ScNb3(PO4)6 in R3 | r2SCAN | highest phonon frequency: 1299 cm-1 | highest longitudinal phonon frequency at gamma: 1299 cm-1 | mean phonon frequency: 504 cm-1 | Debye temperature of the mean phonon frequency: 967 K | widest phonon gap: 235 cm-1 | zero point energy: 93.8 meV/atom